r2SCAN meta-GGA predicts that interstitial H in Re23OsAl24Si24 in Amm2 has a binding energy E_b of one inserted H atom of -1.71 eV, a ΔV on adding one H atom of 3.3 Å^3 and a Δμ_tot of the cell upon incorporation of a single H atom of 0.00 μ_B.